DFT results

r2SCAN predicts that sodium pentafluoroantimonate(III) (Na2SbF5) (P212121) has an electron Frohlich coupling of 8.22 and a mean longitudinal polar phonon of 40 meV.

r2SCAN predicts that Er2S4Zn (Pnma) has an electron Frohlich coupling of 1.69, an electron polaron binding of 62 meV, an electron polaron mass of 0.83 m_e, a hole Frohlich coupling of 1.72, a hole polaron binding of 63 meV and a hole polaron mass of 0.92 m_e.

r2SCAN+rVV10 and r2SCAN gives Ga2Mg2S3Te2 (P-3m1) an electron Frohlich coupling of 0.821, an electron polaron binding of 28 meV, an electron polaron mass of 0.35 m_e, a hole Frohlich coupling of 1.08, a hole polaron binding of 37 meV and a hole polaron mass of 0.83 m_e.

r2SCAN+rVV10 and r2SCAN predicts that C18H6Ca3O12 (R-3) has an electron Frohlich coupling of 8.09 and a mean longitudinal polar phonon of 51 meV.

r2SCAN+rVV10 and r2SCAN gives BS3Sn (P21/c) an electron Frohlich coupling of 2.01, an electron polaron binding of 43 meV, an electron polaron mass of 1.1 m_e, a hole Frohlich coupling of 2.58, a hole polaron binding of 57 meV and a hole polaron mass of 2.3 m_e.

r2SCAN gives Sr2Sn3O8 (C2/m) an electron Frohlich coupling of 1.65, an electron polaron binding of 105 meV, an electron polaron mass of 0.50 m_e, a hole Frohlich coupling of 7.23 and a mean longitudinal polar phonon of 62 meV.

r2SCAN predicts that B2O6SrTi (R-3) has an electron Frohlich coupling of 5.82, a hole Frohlich coupling of 4.19, a hole polaron binding of 334 meV and a mean longitudinal polar phonon of 77 meV.

r2SCAN gives BeGeAs2 (I-42d) an electron Frohlich coupling of 0.091, an electron polaron binding of 3.3 meV, a hole Frohlich coupling of 0.092, a hole polaron binding of 3.4 meV and a hole polaron mass of 0.30 m_e.